crystal  symmetry  functional  result
GaAg3Ca2  R-3m  r²SCAN  cell volume V (hexagonal axes) 385.3 Å³; number of atoms in the cell 18
SnMn2Fe  Fm-3m  PBE  cell volume V 232.2 Å³; number of formula units Z 4; volume per atom 14.51 Å³
SnSrAs  P21/m  HSE06  cell volume V 175.5 Å³; number of atoms in the cell 6
MoWNb2Se8  Pmm2  r2SCAN+D3(BJ)  cell volume V 255.5 Å³; number of atoms in the cell 12; volume per atom 21.29 Å³
Mn2ZnSe3  Imm2  r²SCAN  cell volume V 290.5 Å³; number of atoms in the cell 12
CrWTiC3  P3m1  SevenNet-l3i5 (machine-learned potential)  cell volume V (Z = 1) 58.78 Å³
Pd4TeSe7  R3  PET-OMAD-S (machine-learned potential)  cell volume V (hexagonal axes) 718.0 Å³; number of formula units Z 3
AlSc7N8  P4/mmm  r²SCAN  cell volume V 176.9 Å³; number of atoms in the cell 16; volume per atom 11.05 Å³
BiTe  P-3m1  r²SCAN  cell volume V (12 atoms) 435.2 Å³
C20H20F6O4PS12  P-1  r2SCAN+rVV10  cell volume V (Z = 1) 730.0 Å³; volume per atom 11.59 Å³
BiCdTlCl6  P312  PBEsol  cell volume V 282.3 Å³; number of atoms in the cell 9; volume per atom 31.36 Å³
BaPbO3 (barium lead oxide)  Imma  r²SCAN  cell volume V 315.8 Å³; number of atoms in the cell 20